First-principles data

## Sr$_{2}$AsH (space group P2$_{1}$/c, no. 14)
r2SCAN+rVV10 results
elastic constant (C11): 58.7 GPa
elastic constant (C12): 32.3 GPa
elastic constant (C13): 15.5 GPa
elastic constant (C22): 89.0 GPa
elastic constant (C23): 24.3 GPa
elastic constant (C33): 61.0 GPa